First-principles data

PET-MAD-S 1.6 (machine-learned potential) gives TiIrGe in F-43m an average volume per atom of 18 Å3/atom.
DFT (r2SCAN) gives a $\mathrm{Zr_{Ta}}$ center in HfTaN in P4/nmm, tetragonal (substitution level 1/8) a ΔE$_{sub}$ of 0.5 eV.